Simulation summary

[DFT (r2SCAN)] W4Cr2Al3C3 [C2/c]: energy above hull (E_hull) = 134 meV/atom, cohesive energy = 6.09 eV atom⁻¹, DOS(E_F) = 0.40 per eV per atom, bare linear specific-heat coefficient γ_b = 11.3 mJ/(mol K²), crystallographic density D_x = 10.37 g/cm³, formation energy with SOC = -0.041 eV atom⁻¹